Computed values

When Al2Y6O (space group Fm-3m) is calculated with optB88-vdW, the E_f is -0.9 eV per atom.
We ran r²SCAN on Am2PuO6 (space group P-3m1) (remark: One compound that might be among its lowest competing phases, Pu9AmO20 (structure by analogy, space group P-1, with 30 atoms in its primitive cell), went uncalculated, so the energy above the hull may be too low) and found that its ΔE_hull is 1 meV per atom.
When GaPdNiTi (space group F-43m) is calculated with r²SCAN, the Ni–Ga nearest-neighbor distance is 2.61 angstrom, the Ti–Ni nearest-neighbor distance is 2.61 angstrom and the Ti–Pd nearest-neighbor distance is 2.61 angstrom.
When Ag7Yb2 (space group Cmcm) is calculated with r²SCAN, the average QTAIM charge of Yb is 1.38 e and the average QTAIM charge of Ag is -0.39 e.
When Al2B4AsP5 (space group Cm) is calculated with MS-PBEl (remark: doubtful), the CBM effective mass is 0.37 m_0.
When AuLiCs2Cl6 (space group I4/mmm) is calculated with r²SCAN+rVV10, the 5p orbital population per Cs atom (occupied states) is 6.0, the occupied Cs 5p band centre relative to the VBM is -6.00 eV, the 5d orbital population per Au atom (occupied states) is 9.0, the occupied Au 5d band centre relative to the VBM is -3.72 eV, the 3p orbital population per Cl atom (occupied states) is 5.6 and the occupied Cl 3p band centre relative to the VBM is -1.46 eV.
We ran r²SCAN on V4GeC2P (space group P-6m2) and found that its V–C nearest-neighbor distance is 2.03 angstrom, its V–P nearest-neighbor distance is 2.40 angstrom and its V–Ge nearest-neighbor distance is 2.62 angstrom.
When Ga2Mn2S5 (space group P-3m1) (FM ordering) is calculated with LDA, the net spin moment is 1.0 Bohr magnetons per atom.